First-principles data

Crystal, Symmetry, Functional, Result
SbB3O6, C2, HSEsol, cell volume 217.4 Å³; number of formula units Z 2
lanthanum molybdenum oxide (LaMoO4), "I4_1/a, #88", DFT (r2SCAN), cell volume 341.8 Å³; number of atoms in the cell 24